DFT results

Compound; Space group; Theory; Result
InGa2P3; C2/m; PET-OMAD-S (machine-learned potential); "conventional cell volume 522.8 Å³; number of formula units Z 4"
zinc-blende MgSe; F-43m; OFR2; "conventional cell volume 205.4 Å³; number of atoms in the cell 8"
Ti6CoRu7Al2; #5; DFT-HSE06; "conventional cell volume 441.1 Å³; number of atoms in the cell 32; volume per atom 13.78 Å³"
Na2Mg2SiSe; #25; PW91; conventional cell volume (6 atoms) 168.7 Å³
CaHfZrN3; P3m1; DFT-r2SCAN; "conventional cell volume 75.84 Å³; number of formula units Z 1; volume per atom 12.64 Å³"
Cu9Hg2Ge; P4/mmm; optB88-vdW; "conventional cell volume 166.8 Å³; number of formula units Z 1"
AsPN2F4; #8; DFT (LDA); "conventional cell volume (Z = 2) 213.1 Å³; volume per atom 13.32 Å³"
BaSrS2O8; #164; DFT-r2SCAN; "conventional cell volume 203.6 Å³; number of atoms in the cell 12; volume per atom 16.97 Å³"
Ti8Mo2NiPd; #139; DFT-r2SCAN; conventional cell volume (24 atoms) 376.3 Å³
NbAg2; #191; DFT-r2SCAN; "conventional cell volume 51.42 Å³; number of atoms in the cell 3"
ZnNb4S8; #186; DFT-r2SCAN; "conventional cell volume 526.0 Å³; number of atoms in the cell 26"
Ba3SrZn2As2Sb2; #6; DFT (LDA); "conventional cell volume 315.4 Å³; number of atoms in the cell 10"